First-principles data

[r2SCAN+rVV10] La4GaBiO in Cmcm: electrons per atom (filled shells, La 5d) = 1.9, band centre from the Fermi level (filled shells, La 5d) = -1.97 eV, electrons per atom (filled shells, La 4f) = 0.2, band centre from the Fermi level (filled shells, La 4f) = -2.12 eV, electrons per atom (filled shells, Ga 4s) = 1.3, band centre from the Fermi level (filled shells, Ga 4s) = -5.69 eV
[r2SCAN+rVV10] Tl2Y2PaS6 in C2/m: electrons per atom (filled shells, Tl 6s) = 1.9, band centre from the valence band top (filled shells, Tl 6s) = -5.54 eV, electrons per atom (filled shells, Tl 6p) = 0.8, electrons per atom (filled shells, Y 4d) = 1.7, electrons per atom (filled shells, Pa 6d) = 2.4, electrons per atom (filled shells, Pa 5f) = 1.8
[r2SCAN+rVV10] Cs2RbPb2I7 in I4/mmm: electrons per atom (filled shells, Cs 5p) = 6.0, band centre from the valence band top (filled shells, Cs 5p) = -8.14 eV, electrons per atom (filled shells, Rb 4p) = 6.0, band centre from the valence band top (filled shells, Rb 4p) = -11.09 eV, electrons per atom (filled shells, Pb 6s) = 2.0, band centre from the valence band top (filled shells, Pb 6s) = -7.13 eV
[r2SCAN+U] Cs4NpBr7 in C2/m: electrons per atom (filled shells, Cs 5p) = 6.0, band centre from the valence band top (filled shells, Cs 5p) = -7.68 eV, electrons per atom (filled shells, Np 6d) = 1.8, electrons per atom (filled shells, Np 5f) = 4.2, band centre from the valence band top (filled shells, Np 5f) = -0.41 eV, electrons per atom (filled shells, Br 4p) = 5.6
[r2SCAN] BaCu2Ga2Al in Cmcm: electrons per atom (filled shells, Ba 5p) = 5.9, band centre from the Fermi level (filled shells, Ba 5p) = -13.83 eV, electrons per atom (filled shells, Cu 3d) = 9.7, band centre from the Fermi level (filled shells, Cu 3d) = -3.56 eV, electrons per atom (filled shells, Ga 4s) = 1.3, band centre from the Fermi level (filled shells, Ga 4s) = -6.61 eV
[r2SCAN+rVV10] Rb2Zn3Se4 in Ibam: electrons per atom (filled shells, Rb 4p) = 6.0, band centre from the valence band top (filled shells, Rb 4p) = -10.64 eV, electrons per atom (filled shells, Zn 3d) = 10, band centre from the valence band top (filled shells, Zn 3d) = -6.15 eV, electrons per atom (filled shells, Se 4p) = 5.2, band centre from the valence band top (filled shells, Se 4p) = -1.79 eV
[r2SCAN+U] Magnéli phase V4O7: electrons per atom (filled shells, V 3d) = 3.0, band centre from the valence band top (filled shells, V 3d) = -3.36 eV, electrons per atom (filled shells, O 2p) = 4.9, band centre from the valence band top (filled shells, O 2p) = -4.69 eV
[r2SCAN+rVV10] Sr2Pd2Bi in Immm: electrons per atom (filled shells, Pd 4d) = 9.6, band centre from the Fermi level (filled shells, Pd 4d) = -2.65 eV, electrons per atom (filled shells, Bi 6s) = 1.8, band centre from the Fermi level (filled shells, Bi 6s) = -11.10 eV, electrons per atom (filled shells, Bi 6p) = 4.2, band centre from the Fermi level (filled shells, Bi 6p) = -2.58 eV
[r2SCAN+U] Sr2RhPuO6 in P21/c: electrons per atom (filled shells, O 2p) = 4.9, band centre from the valence band top (filled shells, O 2p) = -3.52 eV
[r2SCAN] Ba2OsH6 in Fm-3m: electrons per atom (filled shells, Ba 5p) = 6.0, band centre from the valence band top (filled shells, Ba 5p) = -12.56 eV, electrons per atom (filled shells, Os 5d) = 7.5, band centre from the valence band top (filled shells, Os 5d) = -1.14 eV, electrons per atom (filled shells, H 1s) = 1.3, band centre from the valence band top (filled shells, H 1s) = -3.23 eV
[r2SCAN] Gd2USe5 in Pnma: electrons per atom (filled shells, Gd 5d) = 1.8, electrons per atom (filled shells, Gd 4f) = 7.1, band centre from the valence band top (filled shells, Gd 4f) = -5.90 eV, electrons per atom (filled shells, U 6d) = 2.4, electrons per atom (filled shells, U 5f) = 2.9, band centre from the valence band top (filled shells, U 5f) = -0.93 eV
[r2SCAN] Rb2KSbF6 in R3: electrons per atom (filled shells, Rb 4p) = 6.0, band centre from the valence band top (filled shells, Rb 4p) = -9.23 eV, electrons per atom (filled shells, K 3p) = 6.0, band centre from the valence band top (filled shells, K 3p) = -11.86 eV, electrons per atom (filled shells, Sb 5s) = 1.7, band centre from the valence band top (filled shells, Sb 5s) = -5.49 eV
[r2SCAN] NiPd14Zn in Amm2: electrons per atom (filled shells, Ni 3d) = 8.6, band centre from the Fermi level (filled shells, Ni 3d) = -2.32 eV, electrons per atom (filled shells, Pd 4d) = 9.3, band centre from the Fermi level (filled shells, Pd 4d) = -2.60 eV, electrons per atom (filled shells, Zn 3d) = 10, band centre from the Fermi level (filled shells, Zn 3d) = -6.99 eV
[r2SCAN+U] CsCaCrF6 in Imma: electrons per atom (filled shells, Cs 5p) = 6.0, band centre from the valence band top (filled shells, Cs 5p) = -6.36 eV, electrons per atom (filled shells, Cr 3d) = 3.8, band centre from the valence band top (filled shells, Cr 3d) = -2.08 eV, electrons per atom (filled shells, F 2p) = 5.7, band centre from the valence band top (filled shells, F 2p) = -3.28 eV
[r2SCAN+rVV10] In2Sn2S3 in C2/c: electrons per atom (filled shells, In 5s) = 1.5, band centre from the Fermi level (filled shells, In 5s) = -4.46 eV, electrons per atom (filled shells, In 5p) = 1.3, electrons per atom (filled shells, Sn 5s) = 1.7, band centre from the Fermi level (filled shells, Sn 5s) = -6.63 eV, electrons per atom (filled shells, Sn 5p) = 1.8
[r2SCAN] BaMg3Ag2 in P6/mmm: electrons per atom (filled shells, Ba 5p) = 6.0, band centre from the Fermi level (filled shells, Ba 5p) = -13.93 eV, electrons per atom (filled shells, Ag 4d) = 9.9, band centre from the Fermi level (filled shells, Ag 4d) = -5.16 eV